Calculated properties

Sr4GaSi3 (Pmm2) was studied in r²SCAN, where its C44 equals 30.1 GPa, its C55 equals 28.5 GPa and its C66 equals 43.6 GPa.

TiNiZn (Cmcm) was studied in r²SCAN, where its C44 equals 21.0 GPa, its C55 equals 96.0 GPa and its C66 equals 96.7 GPa.

Within r²SCAN, tetragonal V₃Cr₅ (P4/mmm, #123) is found to have a C12 of 46.7 GPa, a C13 of 36.9 GPa, a C33 of 268 GPa, a C44 of 64.4 GPa and a C66 of 68.5 GPa.

Within r2SCAN+U, orthorhombic RbFeCr₂O₈ (Pnma, #62) is found to have a C44 of 21.4 GPa, a C55 of 27.1 GPa and a C66 of 17.6 GPa.

Within r2SCAN+U, ZnCoCr4O8 (F-43m) is found to have a C11 of 276 GPa, a C12 of 160 GPa and a C44 of 93.8 GPa.

Within r²SCAN, tetragonal Ir₂ZnSi (P4/mmm, #123) is found to have a C11 of 467 GPa, a C12 of 128 GPa, a C13 of 177 GPa, a C33 of 282 GPa, a C44 of 93.0 GPa and a C66 of 78.2 GPa.

Within r2SCAN+rVV10, triclinic C₁₆H₁₅CdClN₂O₂S (P-1, #2) is found to have a C11 of 26.4 GPa, a C12 of 13.1 GPa, a C13 of 9.3 GPa, a C22 of 17.5 GPa, a C23 of 8.3 GPa and a C33 of 27.4 GPa.

tetragonal Ca₂Au₃ZnAl₄ (P-4m2, #115) was studied in r²SCAN, where its C11 equals 126 GPa, its C12 equals 47.2 GPa, its C13 equals 73.1 GPa, its C33 equals 130 GPa, its C44 equals 23.2 GPa and its C66 equals 26.9 GPa.

Within r²SCAN, orthorhombic Nb₅Ru (Cmmm, #65) is found to have a C11 of 290 GPa, a C12 of 132 GPa, a C13 of 189 GPa, a C22 of 328 GPa, a C23 of 133 GPa and a C33 of 299 GPa.

triclinic SrCuMg(PO₄)₂ (P-1, #2) was studied in r²SCAN, where its C24 equals -11.7 GPa, its C25 equals 4.7 GPa, its C26 equals 12.8 GPa, its C34 equals -0.5 GPa, its C35 equals 16.6 GPa and its C36 equals 2.9 GPa.

Within r²SCAN, BaTiGe2O7 (C2) is found to have a C11 of 251 GPa, a C12 of 54.2 GPa, a C13 of 78.3 GPa, a C22 of 119 GPa, a C23 of 89.7 GPa and a C33 of 186 GPa.

Within r2SCAN+U, monoclinic Ga₄VO₈ (C2/m, #12) is found to have a C44 of 71.6 GPa, a C55 of 67.4 GPa, a C66 of 101 GPa, a C15 of -30.6 GPa, a C25 of -21.0 GPa and a C35 of -15.9 GPa.

tetragonal YMgGa₆ (P4/mmm, #123) was studied in r²SCAN, where its C11 equals 93.5 GPa, its C12 equals 57.2 GPa, its C13 equals 52.3 GPa, its C33 equals 95.1 GPa, its C44 equals 20.1 GPa and its C66 equals 25.8 GPa.

tetragonal CoNiRh₂ (I-4m2, #119) was studied in r²SCAN, where its C11 equals 298 GPa, its C12 equals 212 GPa, its C13 equals 176 GPa, its C33 equals 317 GPa, its C44 equals 127 GPa and its C66 equals 144 GPa.

orthorhombic CoNi₂B (Cmcm, #63) was studied in r²SCAN, where its C44 equals 91.8 GPa, its C55 equals 155 GPa and its C66 equals 128 GPa.

RhSnSbO6 (P42nm) was studied in r²SCAN, where its C11 equals 268 GPa, its C12 equals 203 GPa, its C13 equals 153 GPa, its C33 equals 489 GPa, its C44 equals 101 GPa and its C66 equals 218 GPa.